ZrAlGe [P-62m, hexagonal] / OFR2 / unit cell volume 156.7 Å³ / number of formula units Z 3 / volume per atom 17.41 Å³
Si4TeS3 [P-1] / r2SCAN+D4 / unit cell volume (16 atoms) 341.9 Å³